Simulation summary

DFT-PBEsol run on Pt2Sn3 (P21/m) finished: volume of the unit cell (Z = 2) = 222.6 Å³
GAM run on Sr2RhAuN (P4/mmm) finished: volume of the unit cell = 117.8 Å³, number of atoms in the cell = 5
DFT-PBE run on perovskite-type LuRh3B finished: volume of the unit cell = 72.60 Å³, number of formula units Z = 1
MACE-MPA-0 (machine-learned potential) run on ferrous selenide (P63/mmc) finished: volume of the unit cell = 64.12 Å³, number of atoms in the cell = 4
DFT-r2SCAN run on HfZrN2 (R-3m) finished: volume of the unit cell (hexagonal axes) = 142.1 Å³, number of formula units Z = 3
rev-vdW-DF2 run on ReSSe (P-3m1) finished: volume of the unit cell = 111.1 Å³, number of atoms in the cell = 6, volume per atom = 18.52 Å³
rev-vdW-DF2 run on WTlOBr4 (C2/m) (remark: doubtful: it relaxed to a cell whose proportions differ from the given one's by over 8%) finished: volume of the unit cell = 367.1 Å³, number of atoms in the cell = 14
DFT-HSE06 run on Ta2Cd (I4/mmm) finished: volume of the unit cell (6 atoms) = 113.8 Å³, volume per atom = 18.97 Å³
MACE-MPA-0 (machine-learned potential) run on AlBiFe2O6 (R3) finished: volume of the unit cell (hexagonal axes, Z = 3) = 344.8 Å³
DFT-PBE run on LaMnO3 (Fdd2) finished: volume of the unit cell (80 atoms) = 1143 Å³, volume per atom = 14.29 Å³
DFT-r2SCAN run on WMoSi2 (P21/m) finished: volume of the unit cell = 112.2 Å³, number of formula units Z = 2
DFT-PBEsol run on Zn2InSb2 (P-3m1) finished: volume of the unit cell (5 atoms) = 121.5 Å³
PET-MAD-S 1.6 (machine-learned potential) run on LiNaBi2Te4 (P2/m) finished: volume of the unit cell = 252.4 Å³, number of formula units Z = 1
PET-OMat-S (machine-learned potential) run on Fe2CoNi (R3m) finished: volume of the unit cell (hexagonal axes, Z = 3) = 135.4 Å³
DFT-PBEsol run on AlIn4Sb3As2 (R3m) finished: volume of the unit cell (hexagonal axes) = 927.6 Å³, number of formula units Z = 3
SOGGA run on ZrTiNbSb (I4/mmm) finished: volume of the unit cell = 302.3 Å³, number of atoms in the cell = 16, volume per atom = 18.89 Å³
DFT-PBE run on PtNiSi2 (Pmc21) finished: volume of the unit cell (Z = 2) = 110.2 Å³, volume per atom = 13.77 Å³
vdW-DF3-opt2 run on germanous oxide (P21/c) finished: volume of the unit cell = 128.4 Å³, number of atoms in the cell = 8, volume per atom = 16.05 Å³
CHGNet 0.3.0 (machine-learned potential) run on Hg4S2TeSe (P-4m2) finished: volume of the unit cell = 481.7 Å³, number of formula units Z = 2
SCAN run on BaZnGe (P-6m2) finished: volume of the unit cell = 81.99 Å³, number of atoms in the cell = 3
DFT (LDA) run on H4AsF (P63mc) finished: volume of the unit cell (12 atoms) = 229.7 Å³
DFT-r2SCAN run on YCu4Au (F-43m) finished: volume of the unit cell (24 atoms) = 353.0 Å³
DFT-r2SCAN run on Ni2FeCo (I-4m2) finished: volume of the unit cell (8 atoms) = 87.19 Å³
DFT-r2SCAN run on Ti2InN (P4/nmm) finished: volume of the unit cell (Z = 2) = 118.4 Å³
r2SCAN+U run on V(BF4)F (C2/c) finished: volume of the unit cell (Z = 4) = 367.4 Å³, volume per atom = 13.12 Å³
PET-OMat-S (machine-learned potential) run on TiVSi4 (Pm) finished: volume of the unit cell = 82.41 Å³, number of formula units Z = 1
DFT-HSE06 run on Ca2Ag2MnNi7 (Pm) (remark: doubtful) finished: volume of the unit cell (12 atoms) = 187.1 Å³
DFT (LDA) run on BeHgZnSe3 (Imm2) finished: volume of the unit cell (12 atoms) = 261.2 Å³
r2SCAN+U run on Sr4Ti5Si4O22 (C2/m) finished: volume of the unit cell = 852.6 Å³, number of atoms in the cell = 70
PBE+D3 run on indium(II) telluride (P63/mmc) finished: volume of the unit cell (8 atoms) = 293.7 Å³
DFT-r2SCAN run on La3PtIn (C2/m) finished: volume of the unit cell = 647.2 Å³, number of atoms in the cell = 20
MACE-MPA-0 (machine-learned potential) run on PbHgZn2Se4 (P3m1) finished: volume of the unit cell (Z = 1) = 231.8 Å³, volume per atom = 28.98 Å³